| formula | symmetry | functional | result |
|---|---|---|---|
| W7Ru | #115 | PET-OMat-S (machine-learned potential) | cell volume 129.4 Å³; number of atoms in the cell 8; volume per atom 16.17 Å³ |
| Zr3Nb11N | #123 | r2SCAN | cell volume (15 atoms) 269.1 Å³; volume per atom 17.94 Å³ |
| CuScS2 | P3m1 | r2SCAN | cell volume 72.44 Å³; number of formula units Z 1; volume per atom 18.11 Å³ |
| Ba4YBi2TaO12 | #8 | r2SCAN | cell volume 632.4 Å³; number of formula units Z 2 |